Computed values

Q: What does HSEsol give for TiRu2CN2 in P-3m1?
A: The unit cell volume is 56.44 Å³ and the number of formula units Z is 1.

Task: estimate the MS0 result for WCo2 in Fd-3m.
Answer: unit cell volume (Z = 8) 290.4 Å³

Task: estimate the SevenNet-0 (machine-learned potential) result for germanium(IV) oxide (GeO2) in C2/m, monoclinic.
Answer: unit cell volume (Z = 6) 185.0 Å³

Task: estimate the PBE+D3(BJ) result for MgCdI4 in C2/m.
Answer: unit cell volume (12 atoms) 414.9 Å³ and volume per atom 34.57 Å³

Q: What does DFT (r2SCAN) give for Mg6Se8Ti in Fm-3m, cubic?
A: The unit cell volume (60 atoms) is 1285 Å³.

Q: What does AM05 give for AuInSb2 in C2/m, monoclinic?
A: The unit cell volume is 195.7 Å³ and the number of formula units Z is 2.

Task: estimate the hybrid DFT (HSE06) result for V6RhPd in Pm-3.
Answer: unit cell volume 106.4 Å³ and number of formula units Z 1

Q: What does DFT-PBEsol give for CdSe2Zn in R3m, rhombohedral?
A: The unit cell volume (hexagonal axes) is 302.8 Å³, the number of formula units Z is 3 and the volume per atom is 25.24 Å³.

Task: estimate the MACE-MPA-0 (machine-learned potential) result for Al2STe2 in I41md, tetragonal.
Answer: unit cell volume (20 atoms) 689.9 Å³

Q: What does r2SCAN+rVV10 give for GaInS2 in I4/mcm, tetragonal?
A: The unit cell volume (16 atoms) is 365.1 Å³.

Task: estimate the DFT (r2SCAN) result for Cu2Ga8Ir in C2/m, monoclinic.
Answer: unit cell volume 356.0 Å³, number of formula units Z 2 and volume per atom 16.18 Å³

Q: What does PBE0 give for AgCs2S4V in Fddd, orthorhombic?
A: The unit cell volume is 2060 Å³ and the number of formula units Z is 8.

Task: estimate the DFT (r2SCAN) result for Au3NbS3Te in R3m, rhombohedral.
Answer: unit cell volume (hexagonal axes) 643.4 Å³, number of atoms in the cell 24 and volume per atom 26.81 Å³

Q: What does DFT (r2SCAN) give for MoTiZn6 in P4/mmm, tetragonal?
A: The unit cell volume (Z = 1) is 113.8 Å³.

Q: What does DFT-PBEsol give for CrFeMn2Zr2 in C2/m, monoclinic (remark: doubtful)?
A: The unit cell volume (12 atoms) is 168.4 Å³.

Task: estimate the DFT (r2SCAN) result for AsCuKNa in Pmma, orthorhombic.
Answer: unit cell volume (16 atoms) 390.7 Å³ and volume per atom 24.42 Å³

Task: estimate the DFT (r2SCAN) result for AgAu14Ge in Amm2.
Answer: unit cell volume (32 atoms) 561.6 Å³

Q: What does DFT-PBEsol give for KLiO2Zn in C2/m, monoclinic?
A: The unit cell volume is 252.7 Å³, the number of formula units Z is 4 and the volume per atom is 12.63 Å³.

Task: estimate the SCAN result for Cu3Te2 in P4mm, tetragonal.
Answer: unit cell volume (Z = 1) 95.38 Å³ and volume per atom 19.08 Å³

Q: What does DFT (r2SCAN) give for Fe6NbV5 in Cmmm, orthorhombic?
A: The unit cell volume is 313.2 Å³ and the number of formula units Z is 2.

Task: estimate the r2SCANh result for LaHfTaO6 in Pna21.
Answer: unit cell volume (36 atoms) 479.5 Å³

Q: What does DFT-PBEsol give for Ge3Pb5 in P-43m?
A: The unit cell volume is 270.6 Å³ and the number of formula units Z is 1.

Task: estimate the DFT (r2SCAN) result for GaN3Sc2 in Immm, orthorhombic.
Answer: unit cell volume 130.3 Å³, number of formula units Z 2 and volume per atom 10.86 Å³

Task: estimate the vdW-DF result for NbP2 in Immm.
Answer: unit cell volume 205.8 Å³ and number of formula units Z 4